DFT results

1. cubic CsSnCl3: PBEsol volume of the unit cell 165.9 Å³, number of atoms in the cell 5, volume per atom 33.18 Å³
2. Rb2ScSbSe4 (P2/m): PBEsol volume of the unit cell 227.5 Å³, number of formula units Z 1
3. Cs2AgCu2BeF10 (Cm): r2SCAN+U volume of the unit cell 508.5 Å³, number of atoms in the cell 32
4. orthorhombic VGaSi2 (Immm, orthorhombic): r²SCAN volume of the unit cell (8 atoms) 109.2 Å³
5. triclinic CsLi2N (P1, triclinic): r²SCAN volume of the unit cell 83.81 Å³, number of atoms in the cell 4, volume per atom 20.95 Å³
6. In2GaAl3As6 (C222): PBEsol volume of the unit cell (Z = 2) 586.4 Å³
7. trigonal LiBiS2 (P3m1, trigonal): r²SCAN volume of the unit cell (4 atoms) 94.12 Å³, volume per atom 23.53 Å³
8. face-centered cubic Ti: r²SCAN volume of the unit cell (4 atoms) 69.37 Å³
9. Sr3Rh2Sb3 (Cmcm): r2SCAN+rVV10 volume of the unit cell (32 atoms) 841.3 Å³, volume per atom 26.29 Å³
10. monoclinic LuScTa2O8 (P2, monoclinic): r²SCAN volume of the unit cell (Z = 1) 145.5 Å³
11. tetragonal Ni4Zn3 (I4/mmm, tetragonal): BEEF-vdW volume of the unit cell (14 atoms) 172.9 Å³, volume per atom 12.35 Å³
12. triclinic Ga3AlSn4O4(BO3)4 (P-1, triclinic): r²SCAN volume of the unit cell (28 atoms) 342.4 Å³